Simulation summary

1. tetragonal SnO$_{2}$(100) on a cubic TlBr(110) substrate, fit 2: r²SCAN+rVV10 work of separation 0.502 J/m², shortest distance across 2.66 Å, interface dipole 1.05 eV
2. orthorhombic MoO$_{3}$(100) on a palmierite-type Ba$_{3}$V$_{2}$O$_{8}$(01$\bar{1}$2) substrate: r²SCAN+rVV10 work of separation 0.33 J/m², shortest distance across 2.57 Å, interface dipole 0.90 eV
3. cubic SrF$_{2}$(111) on a cubic CdS(111)A substrate, fit 2: r²SCAN+rVV10 work of separation 0.701 J/m², shortest distance across 2.33 Å, interface dipole -0.221 eV
4. cubic Gd$_{2}$O$_{3}$(110) on a cubic Si(110) substrate: r²SCAN+rVV10 work of separation 2.07 J/m², shortest distance across 1.70 Å, interface dipole -3.39 eV
5. fcc Al(100) on a pyrite-type PdAs$_{2}$(100) substrate: r²SCAN+rVV10 work of separation 1.79 J/m², shortest distance across 2.38 Å, contact potential -0.712 eV
6. rhombohedral ZnSnF$_{6}$(01$\bar{1}$2) on a SiC(110) [F$\bar{4}$3m] substrate: r²SCAN+rVV10 work of separation 1.71 J/m², shortest distance across 1.65 Å, interface dipole 0.23 eV
7. Fm-3m Rh(110) on Pm-3n Cr3Si(110): r²SCAN+rVV10 work of separation 6.91 J/m², shortest distance across 2.33 Å, contact potential 0.54 eV
8. hexagonal Ti(0001) on a cubic TiPtSn(110) substrate: r²SCAN+rVV10 (remark: this method failed a lab check: work of separation) work of separation 3.95 J/m²
9. Mo(110)/Mo$_{2}$N(001) interface: r²SCAN+rVV10 work of separation 4.32 J/m², work of adhesion (at most twice the metal's surface energy) 4.32 J/m², contact angle 73.7 degrees, spacing 2.17 Å
10. monoclinic BiO$_{2}$(100) on a c-BN(110) substrate: r²SCAN+rVV10 work of separation 0.268 J/m², shortest distance across 3.00 Å, interface dipole -0.00149 eV
11. I4/mmm Bi2O2Se(103) on R-3m GeSb2Te4(0001): r²SCAN+rVV10 work of separation 0.379 J/m², shortest distance across 3.17 Å
12. rhombohedral Ba$_{2}$BiSbO$_{6}$(11$\bar{2}$0) on a hexagonal MoSe$_{2}$(0001) substrate: r²SCAN+rVV10 work of separation 0.351 J/m², shortest distance across 2.96 Å, interface dipole -0.160 eV
13. fcc Ag(111) on a hexagonal K$_{3}$P(0001) substrate: r²SCAN+rVV10 (remark: this method failed a lab check: work of separation) work of separation 0.803 J/m²
14. cubic PbSe(100) on a cubic SrSe(100) substrate: r²SCAN+rVV10 work of separation 0.862 J/m², shortest distance across 3.08 Å, interface dipole 0.955 eV
15. fluorite CaF$_{2}$(111) on a tetragonal BiOBr(001) substrate: r²SCAN+rVV10 work of separation 0.195 J/m², shortest distance across 2.98 Å, interface dipole 0.137 eV
16. cubic CsHgF$_{3}$(100) on a rhombohedral BaSiF$_{6}$(11$\bar{2}$0) substrate: r²SCAN+rVV10 work of separation 0.526 J/m², shortest distance across 2.35 Å, interface dipole -0.566 eV
17. hexagonal Zr$_{5}$Al$_{3}$C(10$\bar{1}$0) on a monoclinic Pb$_{2}$O$_{3}$(10$\bar{1}$) substrate: r²SCAN+rVV10 (remark: this method failed a lab check: work of separation) work of separation 4.54 J/m²
18. hexagonal CaP(10$\bar{1}$0) on an orthorhombic SiSe$_{2}$(110) substrate: r²SCAN+rVV10 work of separation 0.479 J/m², shortest distance across 2.93 Å, interface dipole -0.779 eV
19. I41/amd Sn(101) on Fm-3m Au(111): r²SCAN+rVV10 work of separation 1.69 J/m², shortest distance across 2.70 Å, contact potential -1.10 eV
20. tetragonal TiH$_{2}$(101) on a fcc Al(100) substrate, fit 3: r²SCAN+rVV10 work of separation 1.92 J/m², shortest distance across 1.88 Å, contact potential -0.306 eV
21. Fm-3m Ag(100) on I41/amd HfSiO4(110): r²SCAN+rVV10 (remark: this method failed a lab check: work of separation) work of separation 0.559 J/m²
22. cubic TiN(100) on a rhombohedral NaRhO$_{2}$(10$\bar{1}$4) substrate: r²SCAN+rVV10 (remark: this method failed a lab check: work of separation) work of separation 2.92 J/m²
23. cubic AlAs(110) on a rhombohedral BaGeF$_{6}$(11$\bar{2}$0) substrate: r²SCAN+rVV10 work of separation 0.21 J/m², shortest distance across 1.89 Å, interface dipole 1.15 eV
24. tetragonal WB(001) on an orthorhombic TiP$_{2}$S$_{6}$(110) substrate: r²SCAN+rVV10 (remark: this method failed a lab check: work of separation) work of separation 1.02 J/m²